[r2SCAN-L] YAu2Sn (I4/mmm): unit cell volume (8 atoms) = 174.4 Å³
[r²SCAN] AgInGa2 (P2_1/m): unit cell volume = 162.8 Å³, number of formula units Z = 2
[r2SCAN+rVV10] Te5S (C2): cell volume V (12 atoms) = 391.4 Å³
[r²SCAN] Ca3Ag7Zn2 (R-3m): unit cell volume (hexagonal axes, Z = 3) = 742.9 Å³
[r²SCAN] RbAgZrS3 (Cmc2_1): conventional cell volume (24 atoms) = 595.9 Å³
[r²SCAN] full-Heusler Ba2AuSb: unit cell volume = 565.2 Å³, number of atoms in the cell = 16
[r²SCAN] Co3Cu (R-3m): unit-cell volume (hexagonal axes, Z = 6) = 263.0 Å³, volume per atom = 10.96 Å³
[r²SCAN] Ba2CuGa3Sn4 (P-4m2): volume of the unit cell (10 atoms) = 262.6 Å³
[GGA-PBEsol] Mg2ZnCd5O8 (Cm): volume of the conventional unit cell (32 atoms) = 461.9 Å³
[MS2] wurtzite ZnSe (P63mc): conventional cell volume (Z = 2) = 90.35 Å³
[PET-MAD-S 1.6 (machine-learned potential)] PdInF6 (P-1): conventional cell volume (8 atoms) = 107.9 Å³, volume per atom = 13.49 Å³
[r2SCAN+U, at 300 K with vibrations] B1 manganese monoxide: unit cell volume = 88.88 Å³, number of formula units Z = 4
[CHGNet 0.3.0 (machine-learned potential)] Sn4Ge3C (P-43m): conventional cell volume (Z = 1) = 204.4 Å³, volume per atom = 25.55 Å³
[GGA-PBEsol] scheelite-type zirconium germanate: volume of the unit cell = 249.7 Å³, number of formula units Z = 4
[r2SCAN+rVV10] silver dicyanamide (P3_121): volume of the unit cell (Z = 3) = 240.3 Å³
[rev-vdW-DF2] Ba5OS4 (R-3m): conventional cell volume (hexagonal axes, 30 atoms) = 894.3 Å³
[r²SCAN] Ag3Cu5 (P2/m): volume of the unit cell (8 atoms) = 110.4 Å³
[r²SCAN] Si2CGe (Fmm2): volume of the conventional unit cell (Z = 4) = 261.7 Å³
[r²SCAN] Li2Cu2O3 (P-1): cell volume V (70 atoms) = 686.7 Å³
[r²SCAN] CoBiO3 (Pm-3m): unit cell volume = 53.27 Å³, number of formula units Z = 1
[HSE] Zr3Co6AlIn2 (Immm) (remark: doubtful): volume of the unit cell (24 atoms) = 386.5 Å³
[r²SCAN] Al2AsTe (P6_3/mmc): conventional cell volume = 445.1 Å³, number of formula units Z = 4, volume per atom = 27.82 Å³
[r2SCAN+rVV10] VCr2Co6Al3 (Immm): unit cell volume = 274.0 Å³, number of formula units Z = 2
[rVV10] U2NBiTe2 (P-4m2): unit-cell volume = 157.9 Å³, number of formula units Z = 1